With r2SCAN meta-GGA, we obtain for trigonal H6HfNaRe [P3m1, no. 156] a magnetic moment of 0.00 μB/formula unit. Calculations on B2 RuSc [Pm-3m, no. 221] with GGA-PBE yield a magnetic moment of 0.00 μB/formula unit. With rMS-RPBEl, we obtain for tetragonal Br2Cl4Cs2Ir [I4/mmm, no. 139] (remark: another spin order may be lower) a magnetic moment of 1.00 μB/formula unit. With GGA-PBE, we obtain for monoclinic CoFe2Ni [P2/m, no. 10] a magnetic moment of 7.34 μB/formula unit. Calculations on monoclinic Br6GeNp [C2/m, no. 12] with r2SCAN+rVV10 yield a magnetic moment of 0.00 μB/formula unit. Calculations on tetragonal Fe3Ir [P4/mmm, no. 123] with BEEF-vdW yield a magnetic moment of 9.13 μB/formula unit. Calculations on TaRh3Ge [Cmmm] with r2SCAN meta-GGA yield a magnetic moment of 0.00 μB/formula unit. With r2SCAN+rVV10, we obtain for K2AgF4 [P21/c] (remark: the magnetic order is undecided) a magnetic moment of 1.00 μB/formula unit. With r2SCAN meta-GGA, we obtain for monoclinic Cr2Na3NiS6 [C2/m, no. 12] a magnetic moment of 0.00 μB/formula unit. With r2SCAN meta-GGA, we obtain for orthorhombic Pb3Pd5 [Pmma, no. 51] a magnetic moment of 0.00 μB/formula unit. Calculations on La3BeTiS7 [P63] with r2SCAN meta-GGA (remark: the magnetic order is undecided) yield a magnetic moment of 0.00 μB/formula unit. Calculations on rhombohedral BaNa4Te3 [R-3m, no. 166] with GGA-PBE yield a magnetic moment of 0.00 μB/formula unit.